Computed values

- barium gold germanide Ba$_{4}$Au$_{3}$Ge (space group Pmm2): r2SCAN formation energy -0.72 eV per atom
- rubidium bismuth tin sulfide Rb$_{3}$Bi$_{3}$SnS$_{8}$ (space group R$\bar{3}$m): r²SCAN+rVV10 formation energy -0.84 eV per atom
- Co$_{4}$V$_{2}$Si$_{3}$Ge (space group Amm2): r2SCAN formation energy -0.18 eV per atom
- Mg2WAu3 (space group P4/mmm): r2SCAN formation energy -0.14 eV per atom
- La-Pd-Zn compound LaPdZn (space group Pnma): r2SCAN formation energy -0.72 eV per atom
- LiSmSe2 (space group R-3m, rhombohedral): PET-OMat-S (machine-learned potential) formation energy -1.68 eV per atom
- C$_{10}$H$_{11}$BrN$_{3}$O$_{3}$Re (space group P$\bar{1}$): r²SCAN+rVV10 formation energy -0.30 eV per atom
- cesium terbium yttrium sulfide Cs$_{3}$TbY$_{2}$S$_{6}$ (space group C2/m): r²SCAN+rVV10 formation energy -2.18 eV per atom
- calcium lanthanum rhodium oxide Ca$_{2}$LaRhO$_{6}$ (space group P2$_{1}$/c): r2SCAN formation energy -2.45 eV per atom
- magnesium scandium nitride MgScN (space group P3m1): r2SCAN formation energy -1.44 eV per atom
- BaTaSbO$_{6}$ (space group P312): HSE06 formation energy -2.53 eV per atom
- thorium ruthenium bromide Th$_{2}$RuBr$_{2}$ (space group R$\bar{3}$m): r²SCAN+rVV10 formation energy -1.29 eV per atom